First-principles data

Ag1 Ni1 Ti4 [P4/mmm, tetragonal]; DFT-PBEsol; elastic constant C33: 168.2 GPa; elastic constant C44: 85.32 GPa; Poisson's ratio (Hill average): 0.314; longitudinal speed of sound in a polycrystal: 5.810 km/s; transverse speed of sound in a polycrystal: 3.026 km/s; elastic Debye temperature: 405.4 K
LuSF [P4/nmm]; DFT-PBEsol; elastic constant C33: 203.1 GPa; elastic constant C44: 60.92 GPa; Poisson's ratio (Hill average): 0.271; longitudinal speed of sound in a polycrystal: 4.992 km/s; transverse speed of sound in a polycrystal: 2.797 km/s; elastic Debye temperature: 376.2 K
Cd1 Cl3 Cs2 I1 [I4mm, tetragonal]; DFT (LDA); elastic constant C33: 35.92 GPa; elastic constant C44: 2.15 GPa; Poisson's ratio (Hill average): 0.357; longitudinal speed of sound in a polycrystal: 2.702 km/s; transverse speed of sound in a polycrystal: 1.274 km/s; elastic Debye temperature: 131.7 K
MnAl6Si2 [P-62m]; HISS; elastic constant C33: 144.2 GPa; elastic constant C44: 78.06 GPa; Poisson's ratio (Hill average): 0.243; longitudinal speed of sound in a polycrystal: 7.804 km/s; transverse speed of sound in a polycrystal: 4.546 km/s; elastic Debye temperature: 609.3 K
S3 Sc2 Y1 [P-3m1, trigonal]; DFT-HSE06; elastic constant C33: 145.9 GPa; elastic constant C44: 86.22 GPa; Poisson's ratio (Hill average): 0.282; longitudinal speed of sound in a polycrystal: 6.587 km/s; transverse speed of sound in a polycrystal: 3.628 km/s; elastic Debye temperature: 454.8 K
Ba1 Pt3 Si1 [P4/nmm, tetragonal]; DFT-r2SCAN; elastic constant C33: 190.1 GPa; elastic constant C44: 57.18 GPa; Poisson's ratio (Hill average): 0.326; longitudinal speed of sound in a polycrystal: 3.909 km/s; transverse speed of sound in a polycrystal: 1.984 km/s; elastic Debye temperature: 244.8 K
Al1 Fe4 Hf3 [R-3m, rhombohedral]; DFT-PBEsol; elastic constant C33: 299.9 GPa; elastic constant C44: 107.0 GPa; Poisson's ratio (Hill average): 0.281; longitudinal speed of sound in a polycrystal: 5.218 km/s; transverse speed of sound in a polycrystal: 2.881 km/s; elastic Debye temperature: 396.6 K
NbFeSb [F-43m]; vdW-DF2; elastic constant C33: 248 GPa; elastic constant C44: 51.9 GPa; elastic constant C66: 51.9 GPa
Cl1 P1 Te1 [P3m1, trigonal], in the unit cell of TeAsCl; r2SCAN+D3(BJ); elastic constant C33: 19.38 GPa; elastic constant C44: 10.20 GPa; Poisson's ratio (Hill average): 0.177
Ni2 Si2 Sr1 [I4/mmm, tetragonal]; DFT-PBEsol; elastic constant C33: 109.7 GPa; elastic constant C44: 65.70 GPa; Drude plasma energy (mean over directions): 5.352 eV; Drude plasma energy (in the basal plane): 5.404 eV; Drude plasma energy (along c): 5.247 eV; resistivity times mean free path, ρλ (mean over directions): 9.585 10⁻¹⁶ Ω m²
B2 NiAl [Pm-3m]; DFT-PBEsol; elastic constant C33: 227 GPa; elastic constant C44: 128 GPa; elastic constant C66: 128 GPa [lab value: C44 116.8 GPa (single crystal)]
ordered K2Se0.5Te0.5 [R-3m, rhombohedral]; DFT-PBEsol; elastic constant C33: 25.67 GPa; elastic constant C44: 8.23 GPa; Poisson's ratio (Hill average): 0.292; longitudinal speed of sound in a polycrystal: 3.227 km/s; transverse speed of sound in a polycrystal: 1.749 km/s; elastic Debye temperature: 169.2 K
Ni5 Ru4 [I4/mmm, tetragonal]; DFT-r2SCAN; elastic constant C33: 410.5 GPa; elastic constant C44: 157.3 GPa; Poisson's ratio (Hill average): 0.300; longitudinal speed of sound in a polycrystal: 6.301 km/s; transverse speed of sound in a polycrystal: 3.366 km/s; elastic Debye temperature: 490.0 K
Ba1 Ca2 Mg1 [P4mm, tetragonal]; DFT-r2SCAN; elastic constant C33: 17.54 GPa; elastic constant C44: 13.41 GPa; Poisson's ratio (Hill average): 0.316; longitudinal speed of sound in a polycrystal: 3.305 km/s; transverse speed of sound in a polycrystal: 1.715 km/s; elastic Debye temperature: 163.6 K
B1 Ga2 In1 Sb4 [R3m, rhombohedral]; DFT-PBEsol; elastic constant C33: 121.5 GPa; elastic constant C44: 26.65 GPa; Poisson's ratio (Hill average): 0.274; Vickers hardness (empirical estimate): 4.412 GPa; longitudinal speed of sound in a polycrystal: 4.046 km/s; transverse speed of sound in a polycrystal: 2.256 km/s
Cr3MnSn2 [P4mm]; DFT-PBEsol; elastic constant C33: 261.6 GPa; elastic constant C44: 97.85 GPa; Poisson's ratio (Hill average): 0.312; longitudinal speed of sound in a polycrystal: 5.839 km/s; transverse speed of sound in a polycrystal: 3.052 km/s; elastic Debye temperature: 423.9 K
Cr8 N1 [P42/mnm, tetragonal], in the unit cell of V8N; DFT-PBEsol; elastic constant C33: 317.7 GPa; elastic constant C44: 76.67 GPa; Poisson's ratio (Hill average): 0.261; longitudinal speed of sound in a polycrystal: 6.378 km/s; transverse speed of sound in a polycrystal: 3.626 km/s; elastic Debye temperature: 522.4 K
Ir1 La1 Sr1 [P3m1, trigonal]; DFT-PBEsol; elastic constant C33: 29.07 GPa; elastic constant C44: 6.34 GPa; Drude plasma energy (mean over directions): 2.332 eV; Drude plasma energy (in the basal plane): 2.342 eV; resistivity times mean free path, ρλ (mean over directions): 37.46 10⁻¹⁶ Ω m²; resistivity times mean free path, ρλ (in the basal plane): 38.07 10⁻¹⁶ Ω m²